With phonons at Γ and the response to a field (r2SCAN+rVV10), we obtain for Sr3Ga2P4 (space group C2/c) a low-frequency dielectric constant used as input to AMSET of 16.0 and an effective energy of the polar optical phonons of 31 meV.

With phonons at Γ and the response to a field (r2SCAN), we obtain for SrGa2N2 (space group R-3m) a low-frequency dielectric constant used as input to AMSET of 16.7 and an effective energy of the polar optical phonons of 67 meV.

Calculations on LiZrNiIn (space group F-43m) (temperature: 600, bands: hse06, carriers: holes, doping: 19) with phonons at Γ and the response to a field (r2SCAN) yield a low-frequency dielectric constant used as input to AMSET of 31.6 and an effective energy of the polar optical phonons of 29 meV.

Calculations on CuAuO2 (space group P21/c) (temperature: 600, bands: hse06, carriers: electrons, doping: 19) with phonons at Γ and the response to a field (r2SCAN+U) yield a low-frequency dielectric constant used as input to AMSET of 14.8 and an effective energy of the polar optical phonons of 22 meV.